{"compound": "Sc₅SiSe₄", "space_group": "I4/m, No. 87", "method": "r²SCAN, with independent particles", "extinction coefficient k of the film at 365 nm": 1.50, "n (film, λ = 365 nm)": 2.30}
{"compound": "Y₂Pt₃AuSn₄", "space_group": "P-4m2, No. 115", "method": "r²SCAN", "plasma frequency ωp [eV]": 5.17, "√⟨v_F²⟩ [×10⁵ m/s]": 7.97, "ρ0 × λ [×10⁻¹⁶ Ω m²]": 15.0, "minimum plasma energy ħω_p [eV]": 5.08, "max. plasma freq. [eV]": 5.22, "ρλ product along the best axis [×10⁻¹⁶ Ω m²]": 14.6}
{"compound": "FeSn₂O₂Cl₂", "space_group": "C2/m, No. 12", "method": "r²SCAN+U+rVV10 shifted to the HSE06 gap", "static refractive index n(0)": 2.23, "ion-clamped dielectric constant": 4.97, "n(589 nm)": 2.35, "long-wavelength birefringence": 0.182, "birefringence at 589 nm": 0.249, "νd": 12}
{"compound": "MnTaNbO₆", "space_group": "P2₁2₁2, No. 18", "method": "HSE", "largest sphere-integrated Mn moment magnitude [μB]": 4.24}
{"compound": "1T-niobium disulfide", "system": "Li_Nb defect, 1 in 9", "method": "r²SCAN+SOC", "remark": "doubtful: it includes the strain energy of another functional's geometry", "substitutional energy [eV]": 1.21}
{"compound": "ZrTiAl2", "space_group": "P4/mmm", "method": "r²SCAN", "PDOS(EF) of zirconium 4d orbitals per eV per atom of Zr": 0.96, "PDOS(EF) of titanium 3d orbitals per eV per atom of Ti": 1.46, "PDOS(EF) of aluminum 3p orbitals per eV per atom of Al": 0.24}
{"compound": "HfTi2Ni4As4", "space_group": "Pm", "method": "HSE06+SOC", "relaxation-time-normalized electrical conductivity of the undoped crystal at 300 K [×10¹⁸ per Ω m s]": 22, "relaxation-time-normalized electrical conductivity of the undoped crystal at 600 K [×10¹⁸ per Ω m s]": 24, "relaxation-time-normalized electrical conductivity of the undoped crystal at 900 K [×10¹⁸ per Ω m s]": 28}
{"compound": "Pd₆InSb₂", "space_group": "P-62m, No. 189", "method": "r²SCAN", "bulk modulus B0 [GPa]": 138}
{"compound": "YSc₅Al₄", "space_group": "P4/mmm, No. 123", "method": "r²SCAN", "modulus of rigidity (G) [GPa]": 40.5, "Young's modulus (Y) [GPa]": 102, "Poisson's ratio σ": 0.25, "crystallographic density Dx [g/cm3]": 3.31, "inverse volume compressibility [GPa]": 69.1, "universal anisotropy index A^U": 3.6}
{"compound": "Rb₃Ho₂YS₆", "space_group": "C2/m, No. 12", "method": "r²SCAN+rVV10", "me* (DOS) [m0]": 1.3, "electron effective density of states (Nc) at 300 K [per cm³]": 3.9e+19, "energy separation to the next conduction band [eV]": 0.49, "hole effective mass mp* [m0]": 0.91, "valence band DOS mass [m0]": 1.8, "Nv at 300 K [per cm³]": 5.9e+19}
{"compound": "SiTiOx glass (Si:Ti = 90:10)", "method": "HSE", "remark": "a learned potential made the glass", "computed energy gap including band tails [eV]": 5.552}
{"compound": "LaPtNi₂Pd₂", "space_group": "Cmmm, No. 65", "method": "r²SCAN", "aggregate shear-wave velocity VS [km/s]": 2.398, "Debye characteristic temperature from elastic data [K]": 312.5}
{"compound": "Sr₂Au₄In₂Ga", "space_group": "I4/mmm, No. 139", "method": "r²SCAN", "abs. cross section per particle volume (small sphere in water, 400–700 nm) [μm²/μm³]": 23, "abs. cross section per particle volume (small sphere in water, 700–1350 nm) [μm²/μm³]": 3.5}
{"compound": "Rb₂MgThTe₄", "space_group": "P2/m, No. 10", "method": "r²SCAN+rVV10", "centroid of the occupied Te 5s PDOS (E_VBM = 0) [eV]": -9.80, "5p-projected electron count per Te site in the occupied bands": 4.9, "centroid of the occupied Te 5p PDOS (E_VBM = 0) [eV]": -1.42}
{"compound": "Ru₃Rh₂Al₅", "space_group": "P2/m, No. 10", "method": "BEEF-vdW", "average volume per atom [Å³/atom]": 13.6}
{"compound": "indium monoselenide (0001) (R3m) grown on silicon (111) (Fd-3m)", "method": "r²SCAN+rVV10", "shortest distance across the interface [angstrom]": 2.31}
{"compound": "Sr₃FeSb₂O₉", "space_group": "C2/m, No. 12", "method": "r²SCAN+U", "3d-projected electron count per Fe site in the occupied bands": 6.1, "iron 3d band centre (filled states only, Fermi level at zero) [eV]": -3.60, "5s-projected electron count per Sb site in the occupied bands": 0.6, "antimony 5s band centre (filled states only, Fermi level at zero) [eV]": -10.21, "5p-projected electron count per Sb site in the occupied bands": 1.1, "antimony 5p band centre (filled states only, Fermi level at zero) [eV]": -6.89}
{"compound": "NaCaVO₄", "space_group": "Cmcm, No. 63", "system": "Nb_V defect, 1 in 4", "method": "r²SCAN", "a-axis length [angstrom]": 5.953, "unit-cell parameter b [angstrom]": 9.351, "cell length c [angstrom]": 7.119, "mean dopant–neighbour distance over the 4 closest atoms [angstrom]": 1.845, "relative change in volume per atom [%]": 2.260}
{"compound": "YMn₂Ge₂", "space_group": "I4/mmm, No. 139", "experiment": "ordered moment = 2.95 μB (for Mn)", "method": "DFT-LDA", "electronic density of states near the Fermi level (within about 0.4 eV) [states/eV per atom]": 0.682, "spin polarization near EF [%]": -6.60, "maximum site-projected spin moment [μB]": 1.821}
{"compound": "copper molybdate", "space_group": "P-1, No. 2", "experiment": "CuMoO4 (α, P-1): bulk modulus = 67 GPa (powder, second-order Birch-Murnaghan fit, B0' fixed at 4, high-pressure XRD)", "method": "r²SCAN", "volume dependence of the magnetic moment, ∂ln m/∂ln V": -0.04, "inverse volume compressibility [GPa]": 51.6}
{"compound": "Na₃Ba₂CaP₂Bi", "space_group": "Amm2, No. 38", "method": "GGA-PBEsol", "directionally averaged hole effective mass (harmonic mean) [m0]": 0.296, "arithmetic mean of the Voigt and Reuss shear moduli [GPa]": 23.97, "Young's modulus (Voigt–Reuss–Hill average) [GPa]": 58.36, "Voigt-Reuss-Hill Poisson ratio ν_VRH": 0.217, "longitudinal wave speed cL in a polycrystal [km/s]": 3.927}
{"compound": "Hf₃Zr₄GeO₁₆", "space_group": "P1, No. 1", "method": "HSE", "computed energy gap [eV]": 5.44}
{"compound": "AuSbSe", "space_group": "Pmn21", "method": "r²SCAN+rVV10", "4p-projected electron count per Se site in the occupied bands": 4.5, "selenium 4p band centre (filled states only, Fermi level at zero) [eV]": -3.73}
{"compound": "Y₂NiZn", "space_group": "P2₁/m, No. 11", "system": "-0.8% uniaxial strain along [001]", "method": "GGA-PBEsol", "electronic density of states near the Fermi level (within about 0.2 eV) [states/eV per atom]": 0.827, "strain energy per atom [meV per atom]": 0.145, "σ_uniaxial (tensile > 0) [GPa]": -0.233}
{"compound": "HgBeTe2", "space_group": "Pna21", "method": "r²SCAN+rVV10 and r²SCAN", "strongest infrared line wavenumber [1/cm]": 426, "absolute infrared intensity of the most intense band [km/mol]": 210, "total integrated IR intensity [km/mol]": 1031, "highest polar LO phonon frequency [1/cm]": 465}
{"compound": "SrGeRuO₅", "space_group": "C2/c, No. 15", "method": "r²SCAN", "me* (DOS) [m0]": 1.6, "electron effective density of states (Nc) at 300 K [per cm³]": 5e+19, "energy separation to the next conduction band of the same spin [eV]": 0.00, "hole effective mass mp* [m0]": 5.1, "valence band DOS mass [m0]": 5.6, "Nv at 300 K [per cm³]": 3.3e+20}
{"compound": "V₇Ge", "space_group": "I4/mmm, No. 139", "system": "(1 0 0) face, 10.5 Å film", "method": "PET-MAD-S 1.6 (machine-learned potential)", "surface energy [J/m²]": 2.53}
{"compound": "CoNb3(PO4)6", "space_group": "P1", "method": "r²SCAN+U shifted to the HSE06 gap", "n(589 nm) at 55° from c": 1.83, "refractive index n at 40° from [010] (λ = 589 nm)": 1.84, "real part of the refractive index at 589 nm with the electric field 26° off the a axis": 1.88}
{"compound": "Nb8Pt", "space_group": "I4/mmm", "method": "r²SCAN", "interband ε2 at 3 eV": 17, "interband ε2 at 5 eV": 16}
{"compound": "AgHg₂AlTe₄", "space_group": "I-42m, No. 121", "system": "gap: own, wavelength: 248, period: 100, width: 30, height: 150", "method": "r²SCAN+rVV10, with independent particles", "n (film, λ = 248 nm)": 2.44, "extinction coefficient k of the film at 248 nm": 1.98}
{"compound": "L12 Pd₃Au", "space_group": "Pm-3m, No. 221", "method": "r²SCAN", "ε′(633 nm)": -11, "ε″(633 nm)": 17}
{"compound": "Sr₃FeCu₂O₆", "space_group": "C2/m, No. 12", "method": "GGA-PBEsol", "magnetic moment per atom [Bohr magnetons per atom]": 0.28}